DFT results

At the r2SCAN meta-GGA level, In6PBi2Sb3 [Cm] shows a smallest first-neighbour distance of antimony of 2.811 Å and a maximum first-shell bond length around antimony of 2.912 Å.